Computed values

ordered CaZr₀.₅Ti₀.₅O₃ [P2₁/c, #14] | r2SCAN | one-dimensional r.m.s. amplitude of vibration of calcium atoms at 298 K: 0.084 Å | one-dimensional r.m.s. amplitude of vibration of zirconium atoms at 298 K: 0.059 Å | one-dimensional r.m.s. amplitude of vibration of titanium atoms at 298 K: 0.063 Å | one-dimensional r.m.s. amplitude of vibration of oxygen atoms at 298 K: 0.081 Å
PrEr₃S₆ [P2₁/m, #11] | r2SCAN | one-dimensional r.m.s. amplitude of vibration of praseodymium atoms at 298 K: 0.080 Å | one-dimensional r.m.s. amplitude of vibration of erbium atoms at 298 K: 0.084 Å | one-dimensional r.m.s. amplitude of vibration of sulfur atoms at 298 K: 0.085 Å
chromium(III) sulfide [P2₁/m, #11] | r2SCAN | one-dimensional r.m.s. amplitude of vibration of chromium atoms at 298 K: 0.075 Å | one-dimensional r.m.s. amplitude of vibration of sulfur atoms at 298 K: 0.078 Å
C₄H₁₄Al₂N₂O₁₀P₂ [P2₁/c, #14] | r2SCAN+rVV10 | one-dimensional r.m.s. amplitude of vibration of nitrogen atoms at 298 K: 0.118 Å | one-dimensional r.m.s. amplitude of vibration of hydrogen atoms at 298 K: 0.181 Å | one-dimensional r.m.s. amplitude of vibration of aluminum atoms at 298 K: 0.083 Å | one-dimensional r.m.s. amplitude of vibration of carbon atoms at 298 K: 0.128 Å | one-dimensional r.m.s. amplitude of vibration of phosphorus atoms at 298 K: 0.084 Å | one-dimensional r.m.s. amplitude of vibration of oxygen atoms at 298 K: 0.111 Å
Ca2CoTiO6 [P21/c] | r2SCAN+U | one-dimensional r.m.s. amplitude of vibration of calcium atoms at 298 K: 0.080 Å | one-dimensional r.m.s. amplitude of vibration of cobalt atoms at 298 K: 0.049 Å | one-dimensional r.m.s. amplitude of vibration of titanium atoms at 298 K: 0.062 Å | one-dimensional r.m.s. amplitude of vibration of oxygen atoms at 298 K: 0.077 Å
CrWO₃ [P2₁/c, #14] | r2SCAN+U | one-dimensional r.m.s. amplitude of vibration of chromium atoms at 298 K: 0.062 Å | one-dimensional r.m.s. amplitude of vibration of tungsten atoms at 298 K: 0.055 Å | one-dimensional r.m.s. amplitude of vibration of oxygen atoms at 298 K: 0.075 Å
zircon-type praseodymium orthovanadate | r2SCAN | one-dimensional r.m.s. amplitude of vibration of praseodymium atoms at 298 K: 0.074 Å | one-dimensional r.m.s. amplitude of vibration of vanadium atoms at 298 K: 0.073 Å | one-dimensional r.m.s. amplitude of vibration of oxygen atoms at 298 K: 0.103 Å
La₂FeGaO₆ [P2₁/c, #14] | r2SCAN+U | one-dimensional r.m.s. amplitude of vibration of lanthanum atoms at 298 K: 0.072 Å | one-dimensional r.m.s. amplitude of vibration of iron atoms at 298 K: 0.062 Å | one-dimensional r.m.s. amplitude of vibration of gallium atoms at 298 K: 0.059 Å | one-dimensional r.m.s. amplitude of vibration of oxygen atoms at 298 K: 0.082 Å
Mn₅Co [Cmmm, #65] | r2SCAN | one-dimensional r.m.s. amplitude of vibration of manganese atoms at 298 K: 0.084 Å | one-dimensional r.m.s. amplitude of vibration of cobalt atoms at 298 K: 0.078 Å
MnP-type palladium monosilicide | r2SCAN | one-dimensional r.m.s. amplitude of vibration of palladium atoms at 298 K: 0.073 Å | one-dimensional r.m.s. amplitude of vibration of silicon atoms at 298 K: 0.075 Å
ZnMnSi₂O₆ [C2/c, #15] | r2SCAN+U | one-dimensional r.m.s. amplitude of vibration of zinc atoms at 298 K: 0.086 Å | one-dimensional r.m.s. amplitude of vibration of manganese atoms at 298 K: 0.084 Å | one-dimensional r.m.s. amplitude of vibration of silicon atoms at 298 K: 0.067 Å | one-dimensional r.m.s. amplitude of vibration of oxygen atoms at 298 K: 0.088 Å
Sr2ZnP2 [Cmc21] | r2SCAN+rVV10 | one-dimensional r.m.s. amplitude of vibration of strontium atoms at 298 K: 0.099 Å | one-dimensional r.m.s. amplitude of vibration of zinc atoms at 298 K: 0.119 Å | one-dimensional r.m.s. amplitude of vibration of phosphorus atoms at 298 K: 0.093 Å
CoNi₇ [P6̄m2, #187] | r2SCAN | one-dimensional r.m.s. amplitude of vibration of cobalt atoms at 298 K: 0.069 Å | one-dimensional r.m.s. amplitude of vibration of nickel atoms at 298 K: 0.071 Å
Ba₂IrNbO₆ [Fm3̄m, #225] | r2SCAN | one-dimensional r.m.s. amplitude of vibration of barium atoms at 298 K: 0.073 Å | one-dimensional r.m.s. amplitude of vibration of iridium atoms at 298 K: 0.046 Å | one-dimensional r.m.s. amplitude of vibration of niobium atoms at 298 K: 0.053 Å | one-dimensional r.m.s. amplitude of vibration of oxygen atoms at 298 K: 0.077 Å
Co₅RhO₈ [R3̄m, #166] | r2SCAN+U | one-dimensional r.m.s. amplitude of vibration of cobalt atoms at 298 K: 0.057 Å | one-dimensional r.m.s. amplitude of vibration of rhodium atoms at 298 K: 0.050 Å | one-dimensional r.m.s. amplitude of vibration of oxygen atoms at 298 K: 0.064 Å
MnIn₂F₈ [C2/m, #12] | r2SCAN+U | one-dimensional r.m.s. amplitude of vibration of manganese atoms at 298 K: 0.092 Å | one-dimensional r.m.s. amplitude of vibration of indium atoms at 298 K: 0.085 Å | one-dimensional r.m.s. amplitude of vibration of fluorine atoms at 298 K: 0.127 Å
KBiSe₂ [R3̄m, #166] | r2SCAN+rVV10 | one-dimensional r.m.s. amplitude of vibration of potassium atoms at 298 K: 0.134 Å | one-dimensional r.m.s. amplitude of vibration of bismuth atoms at 298 K: 0.114 Å | one-dimensional r.m.s. amplitude of vibration of selenium atoms at 298 K: 0.109 Å
MnIn₂SnO₆ [R3, #146] | r2SCAN+U | one-dimensional r.m.s. amplitude of vibration of manganese atoms at 298 K: 0.078 Å | one-dimensional r.m.s. amplitude of vibration of indium atoms at 298 K: 0.066 Å | one-dimensional r.m.s. amplitude of vibration of tin atoms at 298 K: 0.060 Å | one-dimensional r.m.s. amplitude of vibration of oxygen atoms at 298 K: 0.076 Å
orthorhombic perovskite sodium zinc fluoride | r2SCAN | one-dimensional r.m.s. amplitude of vibration of sodium atoms at 298 K: 0.128 Å | one-dimensional r.m.s. amplitude of vibration of zinc atoms at 298 K: 0.085 Å | one-dimensional r.m.s. amplitude of vibration of fluorine atoms at 298 K: 0.115 Å
NaSmTe₂ [R3̄m, #166] | r2SCAN+rVV10 | one-dimensional r.m.s. amplitude of vibration of sodium atoms at 298 K: 0.156 Å | one-dimensional r.m.s. amplitude of vibration of samarium atoms at 298 K: 0.108 Å | one-dimensional r.m.s. amplitude of vibration of tellurium atoms at 298 K: 0.106 Å
KBaPS₄ [Pnma, #62] | r2SCAN+rVV10 | one-dimensional r.m.s. amplitude of vibration of potassium atoms at 298 K: 0.202 Å | one-dimensional r.m.s. amplitude of vibration of barium atoms at 298 K: 0.123 Å | one-dimensional r.m.s. amplitude of vibration of phosphorus atoms at 298 K: 0.120 Å | one-dimensional r.m.s. amplitude of vibration of sulfur atoms at 298 K: 0.149 Å
Mg3As2 [Ia-3] | r2SCAN | one-dimensional r.m.s. amplitude of vibration of magnesium atoms at 298 K: 0.107 Å | one-dimensional r.m.s. amplitude of vibration of arsenic atoms at 298 K: 0.094 Å
BaCaVO(PO₄)₂ [P2₁/c, #14] | r2SCAN+U | one-dimensional r.m.s. amplitude of vibration of barium atoms at 298 K: 0.097 Å | one-dimensional r.m.s. amplitude of vibration of calcium atoms at 298 K: 0.085 Å | one-dimensional r.m.s. amplitude of vibration of vanadium atoms at 298 K: 0.073 Å | one-dimensional r.m.s. amplitude of vibration of phosphorus atoms at 298 K: 0.076 Å | one-dimensional r.m.s. amplitude of vibration of oxygen atoms at 298 K: 0.101 Å